Computed values

- BiPSe2S2 (P-1): r2SCAN+D4 low-frequency dielectric constant 21.7
- corundum-type In2O3 (R-3c): GGA-PBEsol (remark: doubtful) low-frequency dielectric constant 12.8
- Nb2BiKO7 (P1): HSE low-frequency dielectric constant 22.7
- CdZnSc4O8 (F-43m): GGA-PBEsol low-frequency dielectric constant 16.7
- LuLaNa2O4 (I-4m2): GGA-PBE low-frequency dielectric constant 29.8
- CaCsH3 (Pm-3m), biaxially strained by +2% in the (111) plane: GGA-PBEsol low-frequency dielectric constant 9.8
- Mg9Se8I2 (P-3m1): r²SCAN low-frequency dielectric constant 12.2
- InBN2 (P-4m2): LDA (remark: doubtful) low-frequency dielectric constant 16.5
- LaLuO3 (P3m1): GGA-PBEsol low-frequency dielectric constant 21.3; vs measured: LaLuO3 (perovskite, Pnma): static permittivity 22 (single crystal)
- zinc-blende BeTe, biaxially strained by +1.5% in the (001) plane: GGA-PBEsol low-frequency dielectric constant 8.6
- Cu2InAlO4 (P2/m): GGA-PBEsol (remark: doubtful) low-frequency dielectric constant 9.5
- cubic BaF2: GGA-PBE low-frequency dielectric constant 9.0; vs measured: static permittivity 7.33 (cubic, at 2 MHz)